Calculated properties

DFT-r2SCAN run on RhPt12Sn3 (space group P4/mmm) finished: site moments (Rh) = 1.35 μB
DFT-r2SCAN run on Cs2TlScF6 (space group Fm-3m) finished: field gradient Vzz (Cs) = 0.00 ×10²¹ V/m², field gradient Vzz (Tl) = 0.00 ×10²¹ V/m², field gradient Vzz (Sc) = 0.00 ×10²¹ V/m², field gradient Vzz (F) = 2.34 ×10²¹ V/m², field gradient's asymmetry (F) = 0.00
r2SCAN+rVV10 run on AsBBaS4 (space group Pnma, No. 62) finished: rms displacement along one axis at 298 K (Ba) = 0.125 Å, rms displacement along one axis at 298 K (B) = 0.114 Å, rms displacement along one axis at 298 K (As) = 0.122 Å, rms displacement along one axis at 298 K (S) = 0.132 Å
r2SCAN+rVV10 run on melt-quenched amorphous 65SiO2-35GeO2 (mol%) (remark: a learned potential made the glass) finished: Cahill-Pohl minimum thermal conductivity at 300 K = 0.91 W/(m K), Cahill-Pohl minimum thermal conductivity at high temperature = 1.0 W/(m K), longitudinal speed of sound = 5.05 km/s, transverse speed of sound = 3.05 km/s
r2SCAN+U run on Ba2FeO6Ta (space group Fm-3m, No. 225) finished: rms displacement along one axis at 0 K (Ba) = 0.034 Å, rms displacement along one axis at 0 K (Fe) = 0.039 Å, rms displacement along one axis at 0 K (Ta) = 0.026 Å, rms displacement along one axis at 0 K (O) = 0.057 Å
DFT-r2SCAN run on BiGaIn4 (space group P4/mmm, No. 123) finished: energy of formation = 0.08 eV per atom
r2SCAN+rVV10 run on CFN2V (space group Cmcm, No. 63) finished: calculated least direct gap = 1.04 eV
DFT-r2SCAN run on Al2Co5V (space group R-3m, No. 166) (remark: doubtful) finished: density of states within about 0.2 eV of the Fermi level = 0.663 states/eV per atom, spin polarisation near the Fermi level = -8.34 %, largest spin moment on one atom = 2.091 μB
DFT-r2SCAN run on ordered CaRh2Sb0.5As1.5 (space group P-4m2, No. 115) finished: mean Bader charge (Ca) = 1.43 e, mean Bader charge (Rh) = -0.57 e, mean Bader charge (Sb) = 0.34 e, mean Bader charge (As) = -0.31 e
DFT-r2SCAN run on BaCaZn (space group P4/mmm, No. 123) finished: energy of formation = -0.12 eV per atom
DFT-r2SCAN run on ErIrSi (space group Pnma) finished: states at the Fermi level per eV per atom of its element (Er 5d) = 0.35, states at the Fermi level per eV per atom of its element (Ir 5d) = 0.28, states at the Fermi level per eV per atom of its element (Si 3p) = 0.20
DFT-r2SCAN run on AlCa2Cu3Ge4 (space group P-4m2, No. 115), neutral calcium vacancy, supercell size: 30 atoms finished: density of states within about 0.4 eV of the Fermi level = 0.293 states/eV per atom
r2SCAN+rVV10 run on Pm-3m SrTiO3(100) covered by P6_3/mmc Ti2AlC(0001) (remark: this method failed a lab check: work of separation) finished: work of separation = 3.28 J/m²
PBEsol on HSE06 bands + SOC run on ordered In0.25Al0.75N (space group P3m1, No. 156), (0001) in-plane biaxial strain of +1.6% finished: electron mobility at 300 K (mean over directions) = 536.1 cm²/(V s), electron mobility at 300 K (in the strained plane, on average) = 581.5 cm²/(V s), electron mobility at 300 K (normal to the strained plane) = 445.4 cm²/(V s), hole mobility at 300 K (mean over directions) = 23.51 cm²/(V s), hole mobility at 300 K (in the strained plane, on average) = 35.25 cm²/(V s), hole mobility at 300 K (normal to the strained plane) = 0.027 cm²/(V s)
DFT-r2SCAN run on chalcopyrite AgAlS2 (space group I-42d, No. 122) finished: density = 3.891 g/cm³, mean distance to the nearest neighbour = 2.336 Å, lattice constant a = 5.730 Å, lattice constant c = 10.34 Å, mean distance from Al to its 4 nearest neighbours = 2.259 Å [measured: density 3.94 g/cm³ (chalcopyrite), a = 5.707, c = 10.28 Å (chalcopyrite, 298 K)]
r2SCAN+rVV10 run on KUSe3 (space group Pnma) finished: density = 5.71 g/cm³, energy above competing phases = 64 meV/atom, cohesive energy = 4.40 eV/atom
optB86b-vdW run on Mo2O3 (space group R-3c, No. 167), ε_[11-20] = +0.5%, uniaxial finished: density of states within about 0.2 eV of the Fermi level = 0.157 states/eV per atom
r2SCAN+U run on AlCrO8W2 (space group P2/c, No. 13) (remark: without scattering by spins) finished: lattice thermal conductivity along a at 300 K by the Boltzmann equation in r2SCAN+U = 10.98 W/(m K), lattice thermal conductivity along b at 300 K by the Boltzmann equation in r2SCAN+U = 9.12 W/(m K), lattice thermal conductivity along c at 300 K by the Boltzmann equation in r2SCAN+U = 9.81 W/(m K), lattice thermal conductivity in its best direction at 300 K by the Boltzmann equation in r2SCAN+U = 11.07 W/(m K), mean lattice thermal conductivity with one isotope of each element at 300 K by the Boltzmann equation in r2SCAN+U = 9.78 W/(m K)
DFT-r2SCAN run on Mn2FeSn3 (space group Cmmm) finished: log moment slope with log volume = 1.22, hydrostatic bulk modulus = 49.2 GPa
Boltzmann equation in PET-OMat, on a structure that the potential relaxed and DFT didn't run on MnCN2 (space group R-3m), temperature: 300 (remark: without scattering by spins) finished: lattice thermal conductivity along b at 300 K by the Boltzmann equation in a learned potential = 7.76 W/(m K), lattice thermal conductivity along c at 300 K by the Boltzmann equation in a learned potential = 8.37 W/(m K)
DFT-r2SCAN run on AsV (space group P-6m2, No. 187) finished: unscreened plasma energy of free electrons = 1.91 eV, least unscreened plasma energy over polarisations = 1.64 eV, lowest plasmon = 21.11 eV, sunlight absorbed by an opaque piece = 46 %, daylight through a 10 nm film = 19 %, width of hyperbolic range = 0.00 eV
r2SCAN+U+rVV10 run on MnMo2O8 (space group P-1, No. 2) finished: Neel temperature = 4.6 K, mean field temperature = 13 K, Curie Weiss temperature = 10 K, magnon bandwidth = 4.3 meV, fastest magnon speed = 0.52 km/s, slowest magnon speed = 0.09 km/s
Boltzmann transport at a constant relaxation time (r2SCAN's bands fitted to HSE06's, with spin-orbit coupling) run on CsCuHfTe3 (space group P21/m), temperature: 600, bands: hse06, doping: 19 finished: Seebeck coefficient with 10¹⁹ electrons per cm³ at 600 K from the bands alone = -381 μV/K, conductivity mass with 10¹⁹ electrons per cm³ at 600 K = 0.61 mₑ, complexity factor with 10¹⁹ electrons per cm³ at 600 K = 2.3, peak power factor with electrons at 600 K for 10 fs = 17.4 μW/(cm K²), peak power factor with electrons at 600 K for 10 fs along the best axis = 51.1 μW/(cm K²), ratio of the best axis's peak power factor with electrons at 600 K to the worst axis's at that doping = 250.7
DFT-r2SCAN run on ordered Ga0.75Al0.25N (space group P3m1, No. 156), substitutional carbon on the nitrogen site (site 8 of 8), doped with 4.17% carbon finished: lattice constant a = 3.172 Å, lattice constant c = 20.66 Å, mean distance from the doped site to its 4 nearest neighbours = 1.969 Å, change in volume per atom = 0.718 %